DFT results

Sc4CoIn3 (P4/mmm) by r2SCAN meta-GGA => Sc-3d N(EF) per eV per Sc atom 0.52, Co-3d N(EF) per eV per Co atom 0.13, In-5s N(EF) per eV per In atom 0.023, In-5p N(EF) per eV per In atom 0.19
orthorhombic C2H5Cl3O (Pca21, no. 29) by r2SCAN+rVV10 => rigidity modulus 3.7 GPa, elastic modulus (E) 9.8 GPa, Poisson's ratio σ 0.31, crystal density 1.68 g/cm3, K 8.8 GPa, universal elastic anisotropy index 2.4
Ca3P14 (P21/c) by r2SCAN meta-GGA => conduction-band effective mass at 2° from the a axis 0.44 m_0, effective mass of electrons along the crystallographic b axis 1.1 m_0, effective mass of electrons at an angle of 2° to the normal of the ab plane 2.3 m_0
trigonal HfSeTe (P3m1, no. 156), +3% (0001) biaxial strain by r2SCAN+rVV10 => strain-induced change in total energy 17.49 meV atom⁻¹, avg. in-plane stress (+ = tension) 3.268 GPa
tetragonal Al2Ga2InAs5 (I-4m2, no. 119) by DFT (PBEsol) => electron effective mass m* 0.05 m_0
BaCa2SbP (P4mm), at 600 K by r2SCAN+rVV10 => κL along a in a single 100 nm grain 1.2 W/mK, lattice thermal conductivity along the b axis within a single 100 nm grain 1.2 W/mK, lattice contribution to the thermal conductivity along c within one grain of size 100 nm 0.47 W/mK
triclinic SrSc2Se4O12 (P-1, no. 2) by r2SCAN meta-GGA => heat of formation -1.98 eV atom⁻¹
cubic Hf3MgN4 (Pm-3m, no. 221) by r2SCAN, from the Fermi surface => average Drude plasma frequency 6.72 eV
triclinic GaSrS3 (P-1, no. 2), absolute temperature 600 K by r2SCAN meta-GGA => lattice contribution to the thermal conductivity parallel to a 0.84 W/mK, κL along b 1.2 W/mK, c-axis phonon thermal conductivity kph 1.2 W/mK
CaF2-type Ga2Pt by r2SCAN meta-GGA => rigidity modulus 24 GPa, elastic modulus (E) 69 GPa
monoclinic Fe2PdP4O14 (P21/c, no. 14) by HSE06 hybrid DFT => computed band-gap energy 3.37 eV
monoclinic GaLa4TeSe2 (P2/m, no. 10) by r2SCAN+rVV10 => real part ε1 of the complex permittivity for 633 nm light 0.71, imaginary part of the dielectric function at 633 nm 6.7